Computed values

1. Mn5NiSn2N2 in I4/mmm: WC (remark: another spin order may be lower) net moment 14.78 μB/formula unit
2. Rh₃Co in Pm3̄m: r2SCAN net moment 3.78 μB per formula unit
3. GdTiSbO6 in P312: r2SCAN (remark: the magnetic order is undecided) magnetic moment per formula unit 7.00 μB
4. MnHfSb₂ in P3̄m1: TASK net magnetic moment 4.52 μB/formula unit
5. LiBiNb₂S₄ in R3̄m: r2SCAN+rVV10 magnetic moment 0.00 μB per formula unit
6. LaScSe₃ in Pnma: HSE06+D3 magnetic moment 0.00 μB per formula unit
7. LiMgAlF6 in P42nm: r2SCAN magnetic moment 0.00 μB per formula unit
8. Te₁₅Br₂Cl₂ in C2: r2SCAN+rVV10 magnetic moment 0.00 μB per formula unit
9. CaFe2As2 in I4/mmm: r2SCAN+rVV10 net magnetic moment 0.00 μB/formula unit
10. strontium nickelate (SrNiO₃) in Pm3̄m: r2SCAN (remark: doubtful) magnetic moment 1.37 μB per formula unit
11. Nb₇Ge in Pmna: r2SCAN net moment 0.00 μB/formula unit
12. C16H10CuN12 in P-1: r2SCAN+rVV10 net moment 1.00 μB/formula unit
13. Co4Al3GaGe4 in I4mm: LAK (remark: another spin order may be lower) total magnetic moment 2.52 μB/formula unit
14. delta-Ce₁₁O₂₀: r2SCAN+U magnetic moment 4.00 μB/formula unit
15. LiNi₂CuB₂ in P2₁: r2SCAN magnetic moment 0.00 μB/formula unit
16. Na2Ca3H2(PO4)2 in P21/c: r2SCAN magnetic moment 0.00 μB per formula unit